Calculations on Ba2AgF6 in Cmce, #64 with r²SCAN yield a net magnetic moment of 1.00 μB per formula unit.
Calculations on Na2TiMoO6 in C2, #5 with r²SCAN yield a net magnetic moment of 0.00 μB per formula unit.
Calculations on Rb2MgCl4 in I4/mmm, #139 with r²SCAN yield a net magnetic moment of 0.00 μB per formula unit.
Calculations on Ba2NiPdO5 in P-1 with r²SCAN+U (remark: the magnetic order is undecided) yield a net magnetic moment of 0.25 μB per formula unit.
Calculations on MnFe3 in P4/mmm, #123 with r²SCAN (remark: other calculations of this phase find no net moment) yield a net magnetic moment of 7.56 μB per formula unit.
With r²SCAN, we obtain for ThMnSi in Pnma, #62 a net magnetic moment of 0.00 μB per formula unit.
With rev-vdW-DF2, we obtain for Cs2AgSr2I5 in P4/mmm, #123 a net magnetic moment of 0.00 μB per formula unit.
Calculations on Y27ZnB53 in P-6m2 with r²SCAN yield a net magnetic moment of 0.00 μB per formula unit.
With r²SCAN+U, we obtain for ZrTiF6 in R-3m, #166 a net magnetic moment of 0.00 μB per formula unit.
Calculations on Y2Ni2Sn in Immm, #71 with r²SCAN+rVV10 yield a net magnetic moment of 0.00 μB per formula unit.
Calculations on ThIn in Cmcm with r²SCAN (remark: the magnetic order is undecided) yield a net magnetic moment of 0.21 μB per formula unit.
Calculations on AlSn2Se5F in P2/m, #10 with r²SCAN+rVV10 yield a net magnetic moment of 0.00 μB per formula unit.